Simulation summary

Crystal & Space group & Case & Theory & Remark & Result \\
\hline
LiAlSi & F-43m & - & HSE06 & - & E$_f$ -0.25 eV/atom \\
TiW$_3$(110) surface & Fm$\bar{3}$m, cubic & 11.1 Å film & mBEEF & doubtful: it includes the strain energy of another functional's geometry & E$_{surf}$ 2.97 J/m^2 \\
Mg$_3$V$_2$O$_8$ & Cmce, orthorhombic & - & r2SCAN & - & hole Fröhlich coupling constant 4.4; Fröhlich coupling constant α$_e$ 6.0 \\
SrAg$_2$GeS$_4$ & I222, orthorhombic & - & r2SCAN+SOC & The undoped crystal's own electrons and holes change the coefficient by 10 μV/K or more up to 10¹⁸ per cm³ at 900 K, and the second set's often at heavier doping and lower temperature too. Those values hang on the gap, and on giving electrons and holes the same relaxation time. r2SCAN usually makes a gap too narrow. HSE06 gives these bands a gap of 1.41 eV & intrinsic σ/τ along the a axis at 600 K 0.0010 ×10¹⁸ per Ω m s; intrinsic σ/τ along the a axis at 900 K 0.029 ×10¹⁸ per Ω m s; undoped electrical conductivity over relaxation time along the b axis at 600 K 0.00078 ×10¹⁸ per Ω m s; undoped electrical conductivity over relaxation time along the b axis at 900 K 0.022 ×10¹⁸ per Ω m s; undoped electrical conductivity over relaxation time along the c axis at 600 K 0.00045 ×10¹⁸ per Ω m s; undoped electrical conductivity over relaxation time along the c axis at 900 K 0.013 ×10¹⁸ per Ω m s \\
Nb$_3$Mo & Fm$\bar{3}$m, cubic & neutral Mo vacancy, 32-atom cell & PBEsol & - & N(E) within ~0.4 eV of E$_F$ 1.102 states/eV per atom \\
RuOF2 & P21/c & - & r2SCAN & - & m*$_h$,b 3.6 m0; m$_h$* (⊥ bc plane) 7.9 m0; hole eff. mass (c direction) 14 m0 \\
Ba2CaSe3 & P-3m1 & - & PBEsol & - & Debye temperature from elastic wave velocities 237.1 K \\
CaBi$_2$ & Cmcm, orthorhombic & - & MACE-MPA-0 (machine-learned potential) & - & E$_f$ -0.56 eV/atom \\
Rb$_4$Br$_3$F & P2/c, monoclinic & - & HSE06 & - & calculated direct band gap 5.37 eV; calculated E$_g$ (with SOC) 5.23 eV; calculated SOC-corrected minimum direct gap 5.23 eV \\
Cs$_3$AgMn$_2$Br$_8$ & P$\bar{3}$m1, trigonal & - & r2SCAN+U+rVV10 & - & formation energy relative to the convex hull 57 meV/atom; ρ 4.13 g/cm³ \\
Co$_5$Ni$_3$Cu$_2$ & Amm2, orthorhombic & - & EAM (force field) & - & cell volume per atom 11.2 Å3/atom \\
MgAg$_2$ & Cmcm, orthorhombic & - & r2SCAN & - & cell volume per atom 17.6 Å3/atom \\